{"compound": "fcc La", "space_group": "Fm-3m", "system": "-1% biaxial strain in the (001) plane", "method": "PBE", "ρ_0λ within the basal plane [10⁻¹⁶ Ω m²]": 7.818, "c-axis resistivity–mean free path product [10⁻¹⁶ Ω m²]": 7.539, "ΔE vs. the undeformed cell [meV/atom]": 0.884, "average in-plane stress (σ_xx + σ_yy)/2 (tensile > 0) [GPa]": -0.391}
{"compound": "cubic SrF2", "space_group": "Fm-3m", "system": "+1.5% biaxial strain in the (110) plane, other dimensions held", "method": "vdW-DF-cx", "CBM effective mass [m₀]": 0.51}
{"compound": "intermetallic Ag2Pb3Bi", "space_group": "Fmm2", "method": "PBEsol with the coupling to phonons", "electronic specific heat coefficient γ [mJ/(mol K²)]": 10.56}
{"compound": "BiTaOF6", "space_group": "P2_1", "method": "HSE06", "calculated E_g^dir [eV]": 6.12, "calculated band gap with SOC [eV]": 5.05}
{"compound": "hcp Mg", "space_group": "P6_3/mmc", "method": "PBEsol", "compression modulus [GPa]": 38, "measured": "bulk modulus 36.9 GPa"}
{"compound": "CsSnIBr2", "space_group": "P4/mmm", "method": "MS2", "CBM effective mass [m₀]": 0.07}
{"compound": "B1 ScS", "system": "+2% biaxial strain in the (111) plane", "method": "PBEsol", "remark": "without LO-TO splitting", "top zone-centre optical mode [cm⁻¹]": 314}
{"compound": "Ti2AlN", "space_group": "P63/mmc", "system": "W substituting for Ti, 1 in 16", "method": "PBE", "remark": "doubtful: it includes the strain energy of another functional's geometry", "substitution energy [eV]": 1.84}
{"compound": "TbMgPt", "space_group": "P-62m", "system": "(11-20) surface", "method": "PET-MAD", "machine learning force field (MLFF) energy of nondissociative CH4 adsorption at MLFF-relaxed geometries [eV]": -0.23, "machine-learned force field (MLFF) energy of side-by-side CH4 dissociation products at MLFF-optimized geometries [eV]": -0.65}
{"compound": "rutile OsO2", "system": "+2% biaxial strain in the (001) plane", "method": "PBEsol", "lowest optical phonon frequency at Γ (imaginary shown as negative) [cm⁻¹]": 154.4}
{"compound": "MoPd3", "space_group": "I4/mmm", "method": "PBEsol", "orientationally averaged ρλ figure of merit [10⁻¹⁶ Ω m²]": 9.725, "ρ_0λ within the basal plane [10⁻¹⁶ Ω m²]": 7.733, "c-axis resistivity–mean free path product [10⁻¹⁶ Ω m²]": 20.05, "VRH Poisson's ratio": 0.312, "polycrystalline longitudinal sound velocity [km s⁻¹]": 5.683, "transverse wave speed c_T in a polycrystalline solid [km s⁻¹]": 2.970}
{"compound": "GaSe", "space_group": "P-6m2", "method": "r2SCAN", "net spin moment [μ_B/atom]": 0.00}
{"compound": "K2Zr(PO4)2", "space_group": "P-3", "method": "r2SCAN, of the electrons alone, at long wavelengths", "refractive index": 1.596, "double refraction": 0.059}
{"compound": "Ni2Se3S", "space_group": "P2_1", "method": "r2SCAN+rVV10", "cell volume per atom [Å3/atom]": 17.9}
{"compound": "CsBrCl4", "space_group": "C2/m", "method": "r2SCAN+rVV10", "net spin moment [μ_B/atom]": 0.00}
{"compound": "tantalum bromide (TaBr5)", "space_group": "C2/m", "method": "r2SCAN+rVV10", "ΔH_f [eV/atom]": -1.04, "measured": "TaBr5 (phase not stated): formation enthalpy -143 kcal/mol (298 K)"}
{"compound": "calcium palladium arsenide (CaPd2As2)", "space_group": "I4/mmm", "method": "r2SCAN", "solar-weighted absorptance of a planar surface [%]": 48, "localised surface plasmon Q factor (−ε_1/ε_2) for 633 nm light": 0.05, "633 nm reflectivity [%]": 50, "visible light transmittance of a 10 nm thick film [%]": 43}
{"compound": "NiPO4", "space_group": "C2/c", "system": "double counting: following, kelvin: 600", "method": "PBEsol+DMFT at 600 K with no U on the anions, paramagnetic", "DMFT gap in the paramagnetic phase [eV]": 0.0, "maximum single-axis long-lived local moment of the paramagnetic phase from DMFT [μB]": 1.0, "largest instantaneous local magnetic moment along one axis from DMFT [μB]": 1.44}
{"compound": "magnesium tin zinc oxide (Mg4SnZnO6)", "space_group": "P2/m", "system": "at 6 GPa", "method": "PBEsol", "CBM effective mass [m₀]": 0.50}
{"compound": "rubidium indium chromium chloride (Rb2InCrCl6)", "space_group": "Fm-3m", "method": "r2SCAN+U", "net spin moment [μ_B/atom]": 0.00}
{"compound": "intermetallic Ru2CuAl", "space_group": "I-4m2", "method": "r2SCAN", "lowest optical phonon frequency at Γ (imaginary shown as negative) [cm⁻¹]": 148.7}
{"compound": "CaIr2BeSi", "space_group": "I4mm", "method": "PBEsol", "ΔH_f [eV/atom]": -0.71}
{"compound": "TiGeF6", "space_group": "R-3", "method": "the Bethe-Salpeter equation (on r2SCAN's bands)", "S_1 exciton binding energy (BSE) [eV]": 1.015, "energy of the first bright exciton relative to the lowest singlet exciton [meV]": 0.000, "total oscillator strength per unit volume of the lowest-energy bright exciton [per nm³]": 0.82, "oscillator strength of the first bright exciton along its strongest polarization direction [per nm³]": 2.4, "singlet–triplet energy gap ΔE_ST [meV]": 69.7}
{"compound": "Bi2HgTiO6", "space_group": "R3", "method": "r2SCAN+rVV10", "net spin moment [μ_B/atom]": 0.00}